Computed values

At the GGA-PBEsol level, cesium sodium bromide (CsNaBr<sub>2</sub>) (#166) (external pressure of 3 GPa) (remark: without LO-TO splitting) shows a top optical phonon of 179 cm⁻¹. At the r²SCAN level, CaTi4N6 (Cmcm) shows a bulk over shear modulus of 1.57, a longitudinal sound speed of 9.40 km/s, a transverse sound speed of 5.51 km/s, a mean sound speed of 6.11 km/s, a Debye temperature of 828 K and a minimum lattice thermal conductivity of 2.4 W/(m K). At the HSE level, Li2CaGeO4 (I-42m) shows a calculated least direct gap of 6.23 eV and a calculated band gap with spin-orbit coupling of 6.18 eV. At the HSE level, lithium incorporated on the magnesium sublattice in zincblende magnesium sulfide shows a transition level above valence band (+1/-1) of 0.95 eV and a transition level below conduction band (+1/-1) of 3.57 eV. According to r²SCAN, SrCaZnSn (F-43m) has a plasmonic quality −ε1/ε2 at 633 nm of 0.28, a sunlight absorbed by an opaque piece of 38 %, a daylight through a 10 nm film of 33 % and a mean interband ε2 from 800 to 2500 nm of 52. At the DD-RSH-CAM level, magnesium incorporated on the copper sublattice in potassium copper zirconium sulfide (KCuZrS<sub>3</sub>) (#63) shows a transition level above valence band (+1/0) of 1.89 eV and a transition level below conduction band (+1/0) of 0.01 eV. At the r²SCAN level, intermetallic FeNiRh<sub>4</sub> (#47) shows a mean Bader basin volume (Fe) of 10.2 Å³, a mean Bader basin volume (Ni) of 10.5 Å³ and a mean Bader basin volume (Rh) of 14.5 Å³. At the r²SCAN+rVV10 level, intermetallic TiCoAl (#107) (under uniaxial strain of -1.5% in the [001] direction) shows a density of states within about 0.2 eV of the Fermi level of 0.931 states/eV per atom, a mean Fermi velocity of 2.182 10⁵ m/s, a Drude plasma energy (mean over directions) of 3.348 eV, a Drude plasma energy (in the basal plane) of 3.250 eV, a Drude plasma energy (along c) of 3.537 eV and a resistivity times mean free path, ρλ (mean over directions) of 12.88 10⁻¹⁶ Ω m². According to HSE, La<sub>6</sub>BiAs<sub>3</sub>P<sub>2</sub> (#12) has a calculated band gap with spin-orbit coupling of 0.00 eV. At the r²SCAN level, h-yttrium indium oxide shows a highest mode slope of 5.2 cm-1/GPa, a highest mode Gruneisen parameter of 1.29, a least Gruneisen parameter of modes from 50 cm-1 of -0.4 and a bulk modulus of 158 GPa. At the HSE level, an oxygen vacancy paired with nitrogen incorporated on the oxygen sublattice in rhombohedral LAO shows a binding energy (positive if they attract) (N_O(+1) + v_O(+2) → N_O–v_O(+3)) of 0.37 eV, a binding energy (positive if they attract) (N_O(0) + v_O(+2) → N_O–v_O(+2)) of 0.39 eV, a binding energy (positive if they attract) (N_O(-1) + v_O(+2) → N_O–v_O(+1)) of 0.58 eV, a binding energy (positive if they attract) (N_O(-1) + v_O(+1) → N_O–v_O(0)) of 0.36 eV and a binding energy (positive if they attract) (N_O(-1) + v_O(0) → N_O–v_O(-1)) of 0.18 eV. According to r²SCAN, Hf<sub>5</sub>C<sub>4</sub>O (#12) has a calculated band gap of 0.0 eV. According to rVV10, SnSi2Ge3 (Cm) (+2% biaxial strain in the (001) plane) has an energy relative to the unstrained cell of 7.170 meV/atom and a mean in-plane stress, positive in tension of 2.190 GPa. At the GGA-PBEsol level, In<sub>2</sub>Ga<sub>3</sub>As<sub>2</sub>Sb<sub>3</sub> (#160) shows a volume of 29 Å³ per atom. At the rev-vdW-DF2 level, NbMo<sub>3</sub>S<sub>2</sub>Se<sub>6</sub> (#187) shows a density of states within about 0.4 eV of the Fermi level of 0.211 states/eV per atom. According to r²SCAN+D3(BJ)-ATM, a neutral Ga vacancy in Mg3Pt2PdGa3 (P31m) (27-atom cell, from the pure elements) has a defect formation energy of 1.4 eV. According to HSE, the (10-10) facet of sodium arsenide (Na<sub>3</sub>As) (#194) (top layer a half layer of Na, then Na<sub>2</sub>As, from the bulk band edges) has a surface electron affinity of 2.2 eV. At the HSE level, strontium silver telluride (SrAg<sub>2</sub>Te<sub>2</sub>) (#62) shows a calculated least direct gap of 1.44 eV, a calculated band gap with spin-orbit coupling of 1.28 eV and a calculated least direct gap with spin-orbit coupling of 1.28 eV. At the r²SCAN level, Ca2Ga2Si (C2/m) shows a unscreened plasma energy of free electrons of 2.97 eV, a least unscreened plasma energy over polarisations of 1.38 eV, a lowest plasmon of 12.93 eV, a sunlight absorbed by an opaque piece of 52 %, a daylight through a 10 nm film of 25 % and a width of hyperbolic range of 0.10 eV. According to r²SCAN, magnesium iridium zinc silicide (MgIrZnSi) (#187) has a unscreened plasma energy of free electrons of 5.42 eV, a least unscreened plasma energy over polarisations of 1.32 eV, a lowest plasmon of 18.19 eV, a sunlight absorbed by an opaque piece of 49 % and a width of hyperbolic range of 0.57 eV. According to GGA-PBEsol, Nb2AlW12 (I4/m) has a bulk modulus of 282 GPa. At the r²SCAN + SOC level, mobile holes (h⁺) in LaInOSe<sub>2</sub> (#129) (remark: The undoped crystal's own electrons and holes change the coefficient by 10 μV/K or more up to 10¹⁸ per cm³ at 900 K, and the second set's often at heavier doping and lower temperature too. Those values hang on the gap, and on giving electrons and holes the same relaxation time. r2SCAN usually makes a gap too narrow. HSE06 gives these bands a gap of 1.59 eV) shows a highest power factor over relaxation time (with a coefficient of at least 100 microvolt per K, 300 K) of 3.2 ×10¹⁰ W/(m K² s). According to HSE, InAl2N3 (Cmc21) has a calculated least direct gap of 3.51 eV. At the r²SCAN level, scandium niobium phosphide (ScNbP) (#62) shows a states at the Fermi level per eV per atom of its element (Sc 3d) of 0.54, a states at the Fermi level per eV per atom of its element (Nb 4d) of 0.55 and a states at the Fermi level per eV per atom of its element (P 3p) of 0.059. At the r²SCAN level, CrPt2Al4 (R-3m) shows an energy of formation of -0.9 eV per atom. According to r²SCAN+D3(BJ)-ATM, CsNa<sub>2</sub>ScP<sub>2</sub>O<sub>8</sub> (#164) has a calculated smallest direct gap of 4.939 eV. According to Boltzmann equation in r²SCAN, zinc oxide (ZnO) has a share of the lattice thermal conductivity that is tunnelling between modes at 300 K by the Boltzmann equation in r2SCAN of 0.19 %, a ratio of the best direction's lattice thermal conductivity to the worst's at 300 K by the Boltzmann equation in r2SCAN of 1.14, a lattice thermal conductivity in r2SCAN at 300 K in the worst direction of 46.6 W/(m K), a mean width of the phonons, as a share of their frequency, at 300 K by the Boltzmann equation in r2SCAN of 0.77 % and a mean lattice thermal conductivity at 300 K by the Boltzmann equation in r2SCAN of 48.80 W/(m K). In experiments on it, the thermal conductivity is 0.54 W/(cm K) (wurtzite, 300 K). According to r²SCAN, lanthanum palladium germanide (LaPd<sub>5</sub>Ge<sub>3</sub>) (#63) has a volume of 18 Å³ per atom. According to r²SCAN, UMnAl2 (Cmcm) has a site moments (U) of 1.15 μB and a site moments (Mn) of -0.75 μB. At the r²SCAN+U+rVV10 level, Ni<sub>2</sub>I<sub>3</sub>Br (#12) shows a sizes of spin moments (with spin-orbit coupling, Ni) of 1.54 μB and a sizes of spin moments (with spin-orbit coupling, I) of 0.15 μB. At the r²SCAN level, scandium manganese rhodium boride (Sc<sub>2</sub>MnRh<sub>5</sub>B<sub>2</sub>) (#127) shows a log moment slope with log volume of 0.42 and a hydrostatic bulk modulus of 198 GPa. At the r²SCAN+rVV10 level, Bi3Te2S2 (C2/m) shows an elastic constant (C44) of 4.8 GPa, an elastic constant (C55) of 8.0 GPa, an elastic constant (C66) of 5.3 GPa, an elastic constant (C15) of 5.2 GPa, an elastic constant (C25) of 12.7 GPa and an elastic constant (C35) of 11.6 GPa.